DFT results

Formula	Space group	Theory	Result
NiFe	Fd3̄m, no. 227	EAM (force field)	conventional cell volume (32 atoms) 337.6 Å³
InAlO3	Cm	MACE-MPA-0 (machine-learned potential)	conventional cell volume (Z = 4) 234.3 Å³
Nb₄NiAs	P4/mcc, no. 124	MACE-MPA-0 (machine-learned potential)	conventional cell volume 197.8 Å³; number of formula units Z 2
Li₃TeI	R3m, no. 160	DFT (PBE)	conventional cell volume (hexagonal axes) 414.6 Å³; number of formula units Z 3
Au₃AgIn₃Sb₂	C222₁, no. 20	PET-OMAD-S (machine-learned potential)	conventional cell volume 841.0 Å³; number of atoms in the cell 36
marcasite-type RuAs₂	-	DFT (PBE)	conventional cell volume 103.4 Å³; number of formula units Z 2
LiH4N3C3O4	P-1	PBE+D3(BJ)	conventional cell volume 275.5 Å³; number of formula units Z 2
SrAg₂GeS₄	I222, no. 23	r²SCAN+rVV10	conventional cell volume 354.1 Å³; number of formula units Z 2
BiAuS2	Pnma	HSE06+D3	conventional cell volume (Z = 4) 377.9 Å³
InN	P42/mnm	PET-OMat-S (machine-learned potential)	conventional cell volume 134.7 Å³; number of atoms in the cell 8
Ca₄Ag₄Bi₃Sb	Pm, no. 6	DFT (PBEsol)	conventional cell volume 302.5 Å³; number of atoms in the cell 12
In₂ScAl₂N₅	R3m, no. 160	MACE-MPA-0 (machine-learned potential)	conventional cell volume (hexagonal axes) 406.6 Å³; number of formula units Z 3
Nb₄MnC₂S₄	P2/m, no. 10	MACE-MPA-0 (machine-learned potential)	conventional cell volume 166.7 Å³; number of formula units Z 1; volume per atom 15.15 Å³
KCoO₃	Pm3̄m, no. 221	DFT (r2SCAN)	conventional cell volume (Z = 1) 54.95 Å³
silicane (SiH)	P-3m1	DFT (r2SCAN)	conventional cell volume (Z = 2) 69.60 Å³; volume per atom 17.40 Å³
CaMgSiO₄ olivine	-	r²SCAN+rVV10	conventional cell volume (28 atoms) 336.8 Å³; volume per atom 12.03 Å³
RbScO₂	I4̄2d, no. 122	MACE-MPA-0 (machine-learned potential)	conventional cell volume 315.3 Å³; number of atoms in the cell 16
LiNbO3-type ZnSnO3	R3c	B1WC	conventional cell volume (hexagonal axes, Z = 6) 332.8 Å³
Cd₃HgSeTe₃	R3m, no. 160	Stillinger-Weber (force field)	conventional cell volume (hexagonal axes) 775.3 Å³; number of formula units Z 3
Cs₂KLa₃Te₃Se₃	P1, no. 1	DFT (PBEsol)	conventional cell volume (12 atoms) 446.9 Å³
Sr₃Au₆Zn₃AlGa₂	F222, no. 22	DFT (r2SCAN)	conventional cell volume 1292 Å³; number of formula units Z 4; volume per atom 21.54 Å³
PaCl₅	C2/c, no. 15	r²SCAN+rVV10	conventional cell volume 717.1 Å³; number of formula units Z 4
Ba₃CeTiS₆	R3̄c, no. 167	r²SCAN+rVV10	conventional cell volume (hexagonal axes) 1738 Å³; number of formula units Z 6; volume per atom 26.34 Å³
HgZn₄S₃Se₂	Cm, no. 8	Stillinger-Weber (force field)	conventional cell volume 439.3 Å³; number of formula units Z 2
BaP₂	P2₁/m, no. 11	DFT (r2SCAN)	conventional cell volume 363.8 Å³; number of atoms in the cell 12; volume per atom 30.32 Å³
HfTaB₂P	P3m1, no. 156	DFT (r2SCAN)	conventional cell volume 61.05 Å³; number of atoms in the cell 5
OsS₂Br₁₂	C2/m, no. 12	rVV10	conventional cell volume 943.1 Å³; number of atoms in the cell 30
LuAlCO	R-3m	hybrid DFT (HSE06)	conventional cell volume (hexagonal axes) 305.9 Å³; number of atoms in the cell 24; volume per atom 12.75 Å³
Rh₂CdLi₃	Cmmm, no. 65	r²SCAN+D3(BJ)	conventional cell volume 169.0 Å³; number of formula units Z 2
In₂MnTiTe₄	I4̄2m, no. 121	DFT (PBEsol)	conventional cell volume 460.2 Å³; number of atoms in the cell 16
WSi3C4	Amm2	HSE12s	conventional cell volume (16 atoms) 175.3 Å³
NbZrInAl	P4mm	PET-OMAD-S (machine-learned potential)	conventional cell volume 75.08 Å³; number of formula units Z 1